DFT results

1. Ba2HI2Cl (P-4m2): r2SCAN+rVV10 Bader volume averaged over Ba sites 27.5 Å3, Bader volume averaged over H sites 16.8 Å3, Bader volume averaged over I sites 48.3 Å3, Bader volume averaged over Cl sites 27.7 Å3
2. HPC-bismuth sesquioxide: r2SCANh calculated bandgap energy 2.58 eV; vs experiment: Bi2O3 (α, monoclinic, P21/c): band gap = 2.8 eV
3. La5Pt4AuAl15 (I4mm): DFT (r2SCAN) interband part of Im ε(ω) at a photon energy of 0.5 eV 52, interband part of Im ε(ω) at a photon energy of 0.75 eV 50, interband part of Im ε(ω) at a photon energy of 1 eV 34, interband part of Im ε(ω) at a photon energy of 1.25 eV 24, interband part of Im ε(ω) at a photon energy of 1.5 eV 27, interband part of Im ε(ω) at a photon energy of 2 eV 20
4. NaCeAu2P2 (P-3m1): DFT (r2SCAN) density of states at the Fermi level 0.068 per eV per atom
5. Zr3TiNb4O12N4 (P1): hybrid DFT (HSE06) calculated bandgap energy 3.00 eV
6. Mo2V2Se7Te (Cm), neutral H interstitial, 24-atom cell, from the pure elements: rVV10 energy of formation -0.08 eV
7. FrYSe2 (R-3m), +1.6% uniaxial strain along [11-20]: mBEEF volume 34.3 Å^3/atom
8. Ba3Ti2MoO9 (C2/m): r2SCAN+U maximum phonon frequency 750 cm⁻¹, average phonon frequency 307 cm⁻¹, Debye temperature from the mean lattice vibrational frequency 589 K, maximum phonon gap 79 cm⁻¹, ZPVE 57.1 meV/atom, constant-volume specific heat (Cv, 298 K) 0.408 J g⁻¹ K⁻¹
9. C12H13NOS (P2_1): r2SCAN+rVV10 magnitude of the N quadrupole coupling constant 2.77 MHz, highest nuclear quadrupole resonance frequency of nitrogen 2.17 MHz, EFG Vzz (S) -20.7 ×10²¹ V/m², EFG asymmetry parameter η at the S site 0.56, magnitude of the S quadrupole coupling constant 34.7 MHz, highest nuclear quadrupole resonance frequency of sulfur 18.2 MHz
10. Y(CN2)F (P2_1/m): DFT (r2SCAN) electron occupation of the 2p subshell per fluorine atom 5.6, mean energy of the filled fluorine 2p states measured from the valence band edge -4.55 eV
11. Y3Al2 (P4/mbm), neutral Al-on-Y antisite defect (4-fold site), 30-atom cell: DFT (PBEsol) electronic density of states near the Fermi level (within about 0.4 eV) 1.066 states/eV per atom
12. VCoB4 (R-3m): DFT (r2SCAN) net magnetic moment μ 0.00 μB per atom
13. Cu4Zn3 (I4/mmm): DFT (r2SCAN) width of the hyperbolic frequency range 0.00 eV, average imaginary part of the interband relative permittivity (800–2500 nm) 9.6
14. MgMnIn4Se8 (R3m), at 600 K: r2SCAN+rVV10 median mean free path of heat carriers 49 nm, median phonon group velocity (heat-carrying modes) 2.2 km s⁻¹, τ_median of heat-conducting phonons 18 ps
15. AgCu7P8N16 (I-4): r2SCAN, from the elastic constants longitudinal elastic wave velocity of the polycrystalline aggregate 8.02 km s⁻¹, vt (polycrystal) 4.31 km s⁻¹, Debye temperature θD calculated from elastic constants 668 K
16. MgPd2Zn10 (Fmmm): DFT (r2SCAN) interband part of Im ε(ω) at a photon energy of 0.5 eV 141, interband part of Im ε(ω) at a photon energy of 0.75 eV 107, interband part of Im ε(ω) at a photon energy of 1 eV 68, interband part of Im ε(ω) at a photon energy of 1.25 eV 41, interband part of Im ε(ω) at a photon energy of 1.5 eV 31, interband part of Im ε(ω) at a photon energy of 2 eV 19